First-principles data

Task: estimate the vdW-DF-cx result for tetragonal Al1 Fe1 Sn1 (space group No. 107) (remark: other calculations of this phase find no net moment).
Answer: total magnetic moment per formula unit 0.99 μB

Task: estimate the r2SCAN result for triclinic Cu2 La2 O5 (space group No. 2).
Answer: magnetic moment 0.00 μB per formula unit

Task: estimate the PBE+D3 result for C15 HfCo2 (space group No. 227).
Answer: magnetic moment 0.97 μB per formula unit

Task: estimate the PBEsol result for cubic Ga1 Mn1 (space group No. 221) (remark: not the ground state).
Answer: magnetic moment 0.00 μB per formula unit

Task: estimate the LAK result for CaMoAsO6 (space group P312) (remark: another spin order may be lower).
Answer: magnetic moment 1.00 μB per formula unit

Task: estimate the HSE12s result for PtCoGe (space group P3m1) (remark: another spin order may be lower).
Answer: magnetic moment 1.78 μB/formula unit

Q: What does r²SCAN+rVV10 give for rhombohedral Ge1 I3 (space group No. 148)?
A: The net magnetic moment is 0.00 μB/formula unit.

Task: estimate the PBEsol result for wolframite-type manganese molybdate (remark: in its own antiferromagnetic order).
Answer: net magnetic moment 0.00 μB per formula unit